Simulation summary

tetragonal AlMo2 (space group I4/mmm, no. 139) by PET-OMat-S (machine-learned potential) → unit cell volume (6 atoms) 93.56 Å³
tetragonal NbTiZn2 (space group P4/mmm, no. 123) by PET-MAD-S 1.6 (machine-learned potential) → unit cell volume (4 atoms) 61.60 Å³, volume per atom 15.40 Å³
tetragonal H5IrSr2 (space group I4mm, no. 107) by r2SCAN → unit cell volume 222.7 Å³, number of atoms in the cell 16
monoclinic Al4Ni3 (space group C2/m, no. 12) by MEAM (force field) (remark: doubtful: it relaxed to a cell whose proportions differ from the given one's by over 8%) → unit cell volume 195.3 Å³, number of atoms in the cell 14